First-principles data

Nb as a dilute alloying solute in ScHf4N5 (space group I4/m) was studied in DFT (r2SCAN) (remark: it replaces Hf; with a chemical potential of -2.08 eV for the replaced atom), where its dissolution energy from the elemental solute equals -0.75 eV.
A dilute Mo solute in YB12 (space group Fm-3m) was studied in DFT (r2SCAN) (remark: it replaces Y; with a chemical potential of -3.45 eV for the replaced atom), where its dissolution energy from the elemental solute equals 1.24 eV.
P as a dilute alloying solute in epsilon1-tricopper germanide was studied in DFT (r2SCAN) (remark: it replaces Ge; with a chemical potential of 0.0 eV for the replaced atom), where its dissolution energy from the elemental solute equals 0.10 eV.
Dilute B_Ge in EuZn2Ge2 (space group P4/nmm) was studied in DFT (r2SCAN) (remark: with a chemical potential of -0.06 eV for the replaced atom), where its dissolution energy from the elemental solute equals 1.32 eV.
Within DFT (r2SCAN), In as a dilute alloying solute in delta-tantalum mononitride (space group Fm-3m) (remark: it replaces Ta; with a chemical potential of -0.6 eV for the replaced atom) is found to have a dissolution energy from the elemental solute of 1.62 eV.
Within DFT (r2SCAN), In as a dilute alloying solute in B20 cobalt monosilicide (space group P2_13) (remark: it replaces Si; with a chemical potential of -0.96 eV for the replaced atom) is found to have a dissolution energy from the elemental solute of 1.86 eV.